Calculated properties

With HSE12+SOC, we obtain for Ni₂AuSn₂ (112̄0) (P3m1) (4.3 Å thick) a vacuum work function of 4.63 eV.
Calculations on Pd2Au3Zn (P-1) with r2SCAN meta-GGA yield a mean Bader charge on palladium atoms of -0.08 e, a mean Bader charge on gold atoms of -0.16 e and a mean Bader charge on zinc atoms of 0.64 e.
Calculations on Ba2In3Sn4 (Cmce) with r2SCAN meta-GGA yield an average volume per atom of 30.6 Å^3/atom.
Calculations on PbPtF₆ (R3̄m) with HSE06 hybrid DFT yield a theoretical Eg (direct) of 4.236 eV.
Calculations on ordered WSe₀.₅S₁.₅ (Pbcm) with r²SCAN+rVV10 yield a net spin moment of 0.00 μB/atom.
Calculations on Sc₄PdPt₃ (P4/mmm) with r2SCAN meta-GGA yield a Sc-3d N(EF) per eV per Sc atom of 0.55, a Pd-4d N(EF) per eV per Pd atom of 0.22 and a Pt-5d N(EF) per eV per Pt atom of 0.23.
With r²SCAN with hybrid band edges, we obtain for an amorphous LuYO₃ gate dielectric on 4H-SiC (remark: a learned potential made the glass; this method failed a lab check: barrier for electrons) a ΔEc (insulator minus the semiconductor) of -0.113 eV.
Calculations on MgBeSi2As4 (I-4) with HSE06 hybrid DFT yield a theoretical direct band gap of 1.78 eV, a theoretical band-gap energy (incl. SOC) of 1.68 eV, a calculated density of 3.82 g/cm³ and an E_compound − E_competing phases of 49 meV per atom.
With Meep, on r²SCAN with the gap of HSE06, we obtain for AgCrSnSe₂S₂ (Imm2) a WGP ER (λ = 365 nm) of 21.0 dB and a wire-grid transmission for the passed polarisation at 365 nm of 70 %.
With r2SCAN meta-GGA, we obtain for SrNiCu₂ (R3̄m) a Sr-site Vzz of -9.19 ×10²¹ V/m², a ηQ(Sr) of 0.00, a magnitude of e²qQ/h at the Sr site of 67.8 MHz, a position of the highest-frequency peak in the strontium NQR spectrum of 11.3 MHz, a Ni-site Vzz of 0.96 ×10²¹ V/m² and a ηQ(Ni) of 0.00.
Calculations on Sc₆Co₅Pt (Cmmm) with r²SCAN+SOC yield a spin contribution to the magnetization of 0.10 T.
With r2SCAN meta-GGA, we obtain for Li₆Pt₂O₇ (P1̄) a me* (14° from [11̄0]) of 2.7 m₀, a conduction-band effective mass at 13° from the c axis of 6.1 m₀ and a me* (26° from [111̄]) of 18 m₀.